Crystal  Symmetry  Method  Width of hyperbolic range [eV]  Mean interband ε2 from 800 to 2500 nm
Y₅PdIn₂  No. 55  r2SCAN meta-GGA  0.00  37
MgTiPt  No. 164  r2SCAN meta-GGA  0.00  40
Rh₂PdSn  No. 139  r2SCAN meta-GGA  0.00  38
Ba₂Zn₃In₄Sn  No. 115  r2SCAN meta-GGA  0.00  29
La2Au2Sn  P4/mbm  r2SCAN meta-GGA  0.00  33
Zr₆Rh₅Cu  No. 71  r2SCAN meta-GGA  0.00  37
Y2Pd4GeSi3  P-4m2  r2SCAN meta-GGA  0.00  29
NiTh5Se4  I4/m  r2SCAN+rVV10  0.00  33
Ca₂IrAl₃  No. 166  r2SCAN meta-GGA  0.00  35
SrC18  P-62m  r2SCAN+rVV10  0.31  12
LaAl₂Ge₂  No. 164  r2SCAN meta-GGA  0.33  13
Mg2InAl  Pmmm  r2SCAN meta-GGA  0.00  24
Ca₂PdSn  No. 38  r2SCAN meta-GGA  0.00  16
ScMg₂Ag₂  No. 65  r2SCAN meta-GGA  0.00  35
La₃PTe₂  No. 15  r2SCAN+rVV10  0.00  6.6
MgAu₄Bi₅  No. 12  r2SCAN+rVV10  0.00  52
Ba₃Ag₁₁  No. 71  r2SCAN meta-GGA  0.00  35
CaAuZn  No. 44  r2SCAN meta-GGA  0.00  30
Hf₆NiIr₅  No. 71  r2SCAN meta-GGA  0.00  44
LaAuGa  No. 187  r2SCAN meta-GGA  0.00  36
Ir₂Zn₃Ga  No. 15  r2SCAN meta-GGA  0.00  32
Ni₄AuZn₅  No. 123  r2SCAN meta-GGA  0.00  24
Ca₃AgSn  No. 63  r2SCAN meta-GGA  0.00  30
Sm₂Rh₃Ge  No. 166  r2SCAN meta-GGA  0.00  36
SrAuGa  No. 187  r2SCAN meta-GGA  0.00  20
Y3Sn5Bi2  Cmmm  r2SCAN+rVV10  0.00  57
Mg₃Pt₂Ga  No. 72  r2SCAN meta-GGA  0.00  45
Pd₂TeSe₂  No. 11  r2SCAN meta-GGA  0.00  38
ScAu₂Zn₂Ga  No. 164  r2SCAN meta-GGA  0.00  65
Y₃Cu₂Au₄  No. 12  r2SCAN meta-GGA  0.00  37
La2RhAuGa  P21/m  r2SCAN meta-GGA  0.00  39
Ca₄PdAu₂  No. 166  r2SCAN meta-GGA  0.00  42